First-principles data

* Cr (Pm-3n): PBEsol+DMFT electronic specific heat coefficient 1.525 mJ/(mol K²); vs measured: Cr (bcc, Im-3m): Sommerfeld coefficient = 1.4 mJ/(mol K²)
* VReFe4 (F-43m), +2% biaxial strain in the (001) plane: PBEsol+DMFT electronic specific heat coefficient 57.780 mJ/(mol K²)
* tetragonal PdMoTa2(110) surface (P4/mmm, no. 123), 4.6 Å slab: PBEsol+DMFT electronic specific heat coefficient 9.404 mJ/(mol K²)
* CaNbO3 (R-3c): PBEsol+DMFT electronic specific heat coefficient 5.620 mJ/(mol K²)